Simulation summary

Calculations on trigonal CsPbIrH6 (space group #156) with rMGGAC yield a me* of 0.98 mₑ. With r2SCAN+rVV10, we obtain for LiCdAsS4 (space group I-4) a me* of 1.30 mₑ. With r²SCAN, we obtain for hexagonal Gd(OH)3 (space group #176) a me* of 0.62 mₑ. Calculations on tetragonal BaSrCu4V4O16 (space group #122) with r²SCAN yield a me* of 24.00 mₑ. With r²SCAN, we obtain for orthorhombic RhSbS3 (space group #62) a me* of 0.75 mₑ. With r2SCAN+rVV10, we obtain for cubic Fr2NaInCl6 (space group #225) a me* of 0.48 mₑ. With r2SCAN+rVV10, we obtain for monoclinic LiHgO (space group #12) a me* of 0.50 mₑ. Calculations on orthorhombic Sr2BiInSe5 (space group #36) with r2SCAN+rVV10 yield a me* of 0.25 mₑ.